First-principles data

- Co1 Ga2 Ni1 [P4/mmm]: DFT (r2SCAN) mean Bader basin volume (Co) 11.9 Å³, mean Bader basin volume (Ni) 12.1 Å³, mean Bader basin volume (Ga) 11.7 Å³
- Fe4 Ni3 [I4/mmm]: DFT (r2SCAN) mean Bader basin volume (Fe) 11.2 Å³, mean Bader basin volume (Ni) 11.8 Å³
- Bi1 Ca1 O6 Sb1 Sr1 [P222]: DFT (r2SCAN) mean Bader basin volume (Sr) 17.2 Å³, mean Bader basin volume (Ca) 12.7 Å³, mean Bader basin volume (Bi) 16.9 Å³, mean Bader basin volume (Sb) 9.0 Å³, mean Bader basin volume (O) 14.7 Å³
- Br6 Cs2 Cu1 Y1 [Fm-3m]: r²SCAN+rVV10 mean Bader basin volume (Cs) 37.7 Å³, mean Bader basin volume (Y) 14.6 Å³, mean Bader basin volume (Cu) 13.1 Å³, mean Bader basin volume (Br) 36.3 Å³
- Au11 Sc3 [Immm]: DFT (r2SCAN) mean Bader basin volume (Sc) 10.9 Å³, mean Bader basin volume (Au) 21.2 Å³
- LiTlTcCl6 [P-31c]: r²SCAN+rVV10 mean Bader basin volume (Li) 3.5 Å³, mean Bader basin volume (Tl) 32.4 Å³, mean Bader basin volume (Tc) 12.4 Å³, mean Bader basin volume (Cl) 30.6 Å³
- Hf3Fe8Al [R3m]: DFT (r2SCAN) mean Bader basin volume (Hf) 14.1 Å³, mean Bader basin volume (Fe) 14.2 Å³, mean Bader basin volume (Al) 12.2 Å³
- Cu1 F6 Tl3 [I4/mmm]: r²SCAN+U mean Bader basin volume (Tl) 24.8 Å³, mean Bader basin volume (Cu) 8.6 Å³, mean Bader basin volume (F) 13.9 Å³
- Rh5 Sc1 Zr2 [Pbam]: DFT (r2SCAN) mean Bader basin volume (Sc) 9.6 Å³, mean Bader basin volume (Zr) 12.5 Å³, mean Bader basin volume (Rh) 18.8 Å³
- N5 Sc4 Ti1 [I4/mmm]: DFT (r2SCAN) mean Bader basin volume (Sc) 8.5 Å³, mean Bader basin volume (Ti) 8.2 Å³, mean Bader basin volume (N) 13.4 Å³
- Al1 As1 Cu1 O5 [P21/c]: DFT (r2SCAN) mean Bader basin volume (Cu) 10.6 Å³, mean Bader basin volume (Al) 3.5 Å³, mean Bader basin volume (As) 7.4 Å³, mean Bader basin volume (O) 15.8 Å³
- In1 Pt1 Si1 [P4/nmm]: DFT (r2SCAN) mean Bader basin volume (Pt) 24.6 Å³, mean Bader basin volume (In) 19.3 Å³, mean Bader basin volume (Si) 11.9 Å³
- Fe1 Ni12 Zn3 [P4/mmm]: DFT (r2SCAN) mean Bader basin volume (Fe) 10.0 Å³, mean Bader basin volume (Ni) 11.2 Å³, mean Bader basin volume (Zn) 10.4 Å³
- La2MgIr3Ge4 [P-4m2]: DFT (r2SCAN) mean Bader basin volume (La) 21.1 Å³, mean Bader basin volume (Mg) 6.0 Å³, mean Bader basin volume (Ir) 24.4 Å³, mean Bader basin volume (Ge) 18.3 Å³
- N1 Ti3 V1 [Pm-3m]: DFT (r2SCAN) mean Bader basin volume (Ti) 12.2 Å³, mean Bader basin volume (V) 21.4 Å³, mean Bader basin volume (N) 11.4 Å³
- Ti6PdAs2 [P-62m]: DFT (r2SCAN) mean Bader basin volume (Ti) 12.3 Å³, mean Bader basin volume (Pd) 24.6 Å³, mean Bader basin volume (As) 23.9 Å³
- Ni5Pt2Sb [Fmmm]: DFT (r2SCAN) mean Bader basin volume (Ni) 10.7 Å³, mean Bader basin volume (Pt) 16.8 Å³, mean Bader basin volume (Sb) 16.0 Å³
- B1 C1 W3 [Cmcm]: DFT (r2SCAN) mean Bader basin volume (W) 13.2 Å³, mean Bader basin volume (B) 9.3 Å³, mean Bader basin volume (C) 9.3 Å³
- Br5 Hg1 Tl1 [C2/c]: r²SCAN+rVV10 mean Bader basin volume (Tl) 24.6 Å³, mean Bader basin volume (Hg) 22.0 Å³, mean Bader basin volume (Br) 37.8 Å³
- Pd4Te3Br4 [P-1]: r²SCAN+rVV10 mean Bader basin volume (Pd) 18.9 Å³, mean Bader basin volume (Te) 30.6 Å³, mean Bader basin volume (Br) 32.1 Å³
- Mn1 Pd2 V1 [P4/mmm]: DFT (r2SCAN) mean Bader basin volume (V) 10.9 Å³, mean Bader basin volume (Mn) 11.7 Å³, mean Bader basin volume (Pd) 17.8 Å³
- gamma-SrRh2As2: DFT (r2SCAN) mean Bader basin volume (Sr) 19.1 Å³, mean Bader basin volume (Rh) 18.3 Å³, mean Bader basin volume (As) 21.9 Å³
- monocarboaluminate (Ca4Al2(CO3)(OH)12·5H2O): r²SCAN+rVV10 mean Bader basin volume (Ca) 11.7 Å³, mean Bader basin volume (Al) 3.2 Å³, mean Bader basin volume (H) 2.1 Å³, mean Bader basin volume (C) 3.0 Å³, mean Bader basin volume (O) 15.6 Å³
- Ba3Ru2O7 [I4/mmm]: DFT (r2SCAN) mean Bader basin volume (Ba) 22.0 Å³, mean Bader basin volume (Ru) 10.5 Å³, mean Bader basin volume (O) 12.2 Å³